Calculated properties

crystal, symmetry, theory, result
Cd2V2O7, Fd-3m, PET-OMat-S+D3(BJ) (machine-learned potential), cell volume V 1008 Å³; number of formula units Z 8
SnPtS4, P-3m1, HSE06+D3, cell volume V 250.3 Å³; number of formula units Z 2
MgCdO2, "Pm, monoclinic", MACE-MPA-0 (machine-learned potential), cell volume V 174.4 Å³; number of formula units Z 3
YSc2N3, P-3m1, DFT (PBE), cell volume V (6 atoms) 75.50 Å³
Cs4CuAuAs2, "C2/m, monoclinic", DFT (r2SCAN), cell volume V 575.2 Å³; number of atoms in the cell 16
MgCdZn2Se4, "Cm, monoclinic", DFT (r2SCAN), cell volume V 401.2 Å³; number of formula units Z 2; volume per atom 25.08 Å³
V8C7, "P4332, cubic", DFT (LDA), cell volume V 547.8 Å³; number of atoms in the cell 60
CaIrF6, "R-3, rhombohedral", DFT (r2SCAN), cell volume V (hexagonal axes) 358.8 Å³; number of atoms in the cell 24
LiZn2FeTe4, "I-42m, tetragonal", r2SCAN+rVV10, cell volume V (16 atoms) 455.0 Å³
ilmenite magnesium metastannate, -, PET-OMat-S (machine-learned potential), "cell volume V (hexagonal axes, Z = 6) 352.0 Å³; volume per atom 11.73 Å³"
HfSc2Ga4, "Immm, orthorhombic", DFT (PBEsol), cell volume V (14 atoms) 249.6 Å³; volume per atom 17.83 Å³
MnSnNi6, Fm-3m, DFT (r2SCAN), cell volume V (32 atoms) 383.0 Å³
Ba2PdTe, "R-3m, rhombohedral", r2SCAN+rVV10, cell volume V (hexagonal axes) 460.4 Å³; number of atoms in the cell 12
magnesium telluride (MgTe), "Fm-3m, cubic", PET-OMat-S (machine-learned potential), cell volume V (Z = 4) 213.1 Å³; volume per atom 26.63 Å³
beta-calcium pentafluoroaluminate, -, DFT (r2SCAN), cell volume V 360.4 Å³; number of atoms in the cell 28
MgCdS2, "P-4m2, tetragonal", DFT (PBEsol), cell volume V (8 atoms) 188.8 Å³